DFT-PBEsol gives Nb5Mo (Cmmm) (-2.4% uniaxial strain along [010]) a lowest optical phonon frequency at Γ (imaginary shown as negative) of 125.5 1/cm.

DFT-HSE06 predicts that hexagonal WC has a formation enthalpy of -0.20 eV atom⁻¹. As measured, WC (P-6m2) has a formation enthalpy of -39 kJ/mol (298 K).